Calculated properties

Task: estimate the DFT-PBEsol result for hexagonal MoPd₃ in #194.
Answer: unit cell volume 116.6 Å³ and number of formula units Z 2

Task: estimate the DFT-r2SCAN result for W2Si in Fddd.
Answer: unit cell volume (48 atoms) 691.2 Å³

Task: estimate the DFT-r2SCAN result for tetragonal Rb₂Cd₂SnSb in #99.
Answer: volume of the conventional unit cell (Z = 1) 206.8 Å³

Task: estimate the DFT (LDA) result for tetragonal VNi in #123.
Answer: unit cell volume (2 atoms) 22.14 Å³

Task: estimate the DFT-PBEsol result for cubic Ta₃Sn in #223.
Answer: conventional cell volume (Z = 2) 145.8 Å³

Q: What does HSEsol give for SrAuIn3 in I4mm?
A: The unit cell volume is 254.8 Å³, the number of atoms in the cell is 10 and the volume per atom is 25.48 Å³.

Q: What does r2SCANh give for hexagonal Zn₄Al₄Mo₃O₁₆ in #186?
A: The unit cell volume is 544.9 Å³, the number of atoms in the cell is 54 and the volume per atom is 10.09 Å³.

Q: What does DFT (LDA) give for orthorhombic WAlS₄ in #65?
A: The cell volume V (12 atoms) is 217.5 Å³ and the volume per atom is 18.13 Å³.

Q: What does DFT-r2SCAN give for rhombohedral SrGa₂P₂ in #166?
A: The unit cell volume (hexagonal axes) is 335.7 Å³ and the number of formula units Z is 3.

Q: What does r2SCANh give for Cu2ZnSiTeSe3 in P1?
A: The unit cell volume is 179.4 Å³ and the number of atoms in the cell is 8.

Task: estimate the DFT-r2SCAN result for monoclinic RbSnSe₂F in #11.
Answer: volume of the conventional unit cell 266.7 Å³ and number of atoms in the cell 10

Task: estimate the DFT-r2SCAN result for monoclinic Ta₃Ir₂PdGaAlIn in #6.
Answer: unit cell volume 145.7 Å³ and number of atoms in the cell 9

Task: estimate the DFT-PBEsol result for Ag2SnSe2Te in Cmc21.
Answer: unit cell volume 687.0 Å³, number of atoms in the cell 24 and volume per atom 28.63 Å³

Task: estimate the DFT-r2SCAN result for hexagonal Cu₃Si in #194.
Answer: volume of the unit cell 93.12 Å³ and number of formula units Z 2

Task: estimate the PET-MAD-S 1.6 (machine-learned potential) result for cubic Si₇Ge in #215.
Answer: cell volume V 163.7 Å³ and number of formula units Z 1

Task: estimate the r2SCAN+rVV10 result for orthorhombic HoSnBi in #63.
Answer: conventional cell volume 327.0 Å³, number of formula units Z 4 and volume per atom 27.25 Å³